{"compound": "HgBeS2", "space_group": "Pmn21", "method": "r²SCAN", "Fröhlich coupling constant α for electrons": 0.856, "polaron binding energy for electrons [meV]": 26, "polaron-renormalized electron effective mass [mₑ]": 0.28, "hole Fröhlich parameter α_h": 1.85, "E_bind of the hole polaron [meV]": 59, "polaron mass for holes [mₑ]": 1.6}
{"compound": "orthorhombic VNiRuPt", "space_group": "Pmmm", "method": "r²SCAN", "product of resistivity and electron mean free path along the least favourable axis [×10⁻¹⁶ Ω m²]": 11.1, "spin polarization of the current [%]": -51}
{"compound": "hexagonal V4C2PS", "space_group": "P-6m2", "method": "r²SCAN", "average Bader volume per V atom [Å^3]": 8.3, "average Bader volume per C atom [Å^3]": 11.0, "average Bader volume per P atom [Å^3]": 16.9, "average Bader volume per S atom [Å^3]": 17.0}
{"compound": "cubic ordered Mg0.25Cd0.75Se", "space_group": "P-43m", "method": "r2SCAN+rVV10", "C11 [GPa]": 64.0, "C12 [GPa]": 47.5, "C44 [GPa]": 22.3}
{"compound": "trigonal ScAgMo2O8", "space_group": "P-3m1", "method": "r²SCAN", "remark": "doubtful", "effective mass of electrons [mₑ]": 1.45}
{"compound": "tetragonal Rb2NbBr2Cl4", "space_group": "I4/mmm", "method": "r2SCAN+rVV10 shifted to the HSE06 gap", "refractive index at 589 nm (E ⊥ c)": 1.75, "n_c(589 nm)": 1.60}
{"compound": "rhombohedral Li3Tl3CdBr8", "space_group": "R-3m", "method": "r2SCAN+rVV10", "effective mass of electrons [mₑ]": 0.43}
{"compound": "rhombohedral Ba2TiNbS6", "space_group": "R-3m", "method": "r²SCAN", "calculated energy gap [eV]": 0.2}
{"compound": "monoclinic CsMgPO4", "space_group": "P21/c", "method": "r²SCAN", "Fröhlich coupling constant α for electrons": 4.51, "polaron binding energy for electrons [meV]": 152, "polaron-renormalized electron effective mass [mₑ]": 1.4, "hole Fröhlich parameter α_h": 17.6, "⟨ħω_LO⟩ [meV]": 32}
{"compound": "orthorhombic BaCdGeTe4", "space_group": "Ama2", "method": "r2SCAN+rVV10", "volume per atom [Å3/atom]": 36}
{"compound": "amorphous AlN", "system": "electrons trapped by the film itself", "method": "HSE", "remark": "this method failed its lab check in oxides; a learned potential made the glass", "CTL standard deviation across sites, (0/-1), relative to E_VBM [eV]": 0.23, "CTL standard deviation across sites, (-1/-2), relative to E_VBM [eV]": 0.43, "CTL standard deviation across sites, (0/-2), relative to E_VBM [eV]": 0.26}
{"compound": "BeTl2SiTe4", "space_group": "I-42m", "system": "(100) surface, 4.2 Å film", "method": "PET-OMat-S (machine-learned potential)", "E_surf [J/m2]": 0.2}